DFT results

Formula, Symmetry, Method, Remark, Result
aluminum gallium nitride (AlGa3N4), P3m1, PBEsol, -, unit cell volume 89.19 Å³; number of formula units Z 1
Ta-Ga compound Ta8Ga, Immm, PBEsol, -, unit cell volume 313.8 Å³; number of atoms in the cell 18; volume per atom 17.43 Å³
In2CrTe4, P-3m1, r2SCAN+rVV10, -, unit cell volume (Z = 1) 230.5 Å³; volume per atom 32.93 Å³
scandium tin germanide (Sc2SnGe), P2_1/m, r2SCAN, -, unit cell volume 171.8 Å³; number of formula units Z 2
Si3GeC4, Pm-3m, GFN1-xTB (tight binding), -, unit cell volume 76.08 Å³; number of formula units Z 1
ordered AlP0.75As0.25, P-4m2, GFN1-xTB (tight binding), -, unit cell volume (8 atoms) 171.7 Å³
Co2Cu, P4/mmm, TPSS, -, unit cell volume 39.71 Å³; number of formula units Z 1
AlBN2, P-4m2, BLYP, -, unit cell volume (4 atoms) 33.63 Å³; volume per atom 8.407 Å³
lithium silver indium selenide (LiAgIn2Se4), I-4, HSE06, -, unit cell volume (16 atoms) 437.1 Å³
Sm-Co-Ga compound SmCoGa4, Cmcm, r2SCAN+rVV10, -, unit cell volume 406.6 Å³; number of atoms in the cell 24
SiC (silicon carbide), P3m1, GFN1-xTB (tight binding), doubtful: it relaxed to a cell whose proportions differ from the given one's by over 8%, unit cell volume 141.5 Å³; number of atoms in the cell 12
cadmium beryllium telluride (Cd4BeTe5), I-4, r2SCANh, -, unit cell volume (Z = 2) 641.0 Å³